Calculated properties

Crystal & Symmetry & Case & Method & Remark & Result \\
\hline
KFeCr$_{2}$O$_{7}$(O$_{2}$) & No. 11 & - & r2SCAN+U & - & Weiss constant θ 3.3 K \\
NdZnPO & No. 166 & - & r²SCAN & - & Froehlich coupling parameter of the electron polaron 1.11; e⁻ polaron binding energy 55 meV; electron polaron mass 0.93 mₑ; hole polaron coupling constant (Froehlich alpha) 0.935; hole polaron binding energy 46 meV; m$_{pol}$ (holes) 0.56 mₑ \\
Li$_{2}$CaNiH$_{8}$ & No. 164 & - & HSE06 & - & calculated direct gap E$_{g}$^dir 2.92 eV; calculated energy gap including spin-orbit interaction 0.74 eV \\
Ca$_{4}$GeAs & No. 123 & - & optB88-vdW & - & electronic density of states near the Fermi level (within about 0.2 eV) 0.460 states/eV per atom \\
Sc$_{2}$Zr$_{3}$GeS$_{10}$ & No. 12 & - & r²SCAN & - & formation energy per atom -1.7 eV per atom \\
Y$_{2}$TeO$_{6}$ & No. 19 & - & r²SCAN & signs depend on the cell's orientation & r$_{63}$ 0.54 pm/V; r$_{52}$ 0.41 pm/V; r$_{41}$ 0.17 pm/V \\
Cs$_{4}$SrMg$_{3}$F$_{12}$ & No. 166 & - & r²SCAN & - & number of 5p electrons per cesium atom in filled states 5.9; barycentre of the filled part of the Cs 5p band referenced to the valence band edge E$_{v}$ -4.45 eV; number of 2p electrons per fluorine atom in filled states 5.8; barycentre of the filled part of the F 2p band referenced to the valence band edge E$_{v}$ -0.93 eV \\
NiAs-type AlP & - & at 4 GPa & GFN1-xTB (tight binding) & without LO-TO splitting & top zone-centre optical mode 288 1/cm \\